{"compound": "trigonal TlV(SO4)2", "space_group": "P-3", "method": "r2SCAN+U shifted to the HSE06 gap", "RI (long-wavelength limit)": 1.74, "electronic dielectric constant": 3.03, "refractive index n (λ = 589 nm)": 1.77, "long-wavelength refractive-index anisotropy": 0.001, "birefringence value (Δn) at λ = 589 nm": 0.001, "Abbe value": 38}
{"compound": "monoclinic V3WSe8", "space_group": "Cm", "method": "r2SCAN+rVV10 shifted to the HSE06 gap", "RI (long-wavelength limit)": 3.92, "electronic dielectric constant": 15.4, "refractive index n (λ = 589 nm)": 3.88, "long-wavelength refractive-index anisotropy": 0.966, "birefringence value (Δn) at λ = 589 nm": 0.698, "photon energy hν at the 1 per micron onset of direct absorption [eV]": 0.81}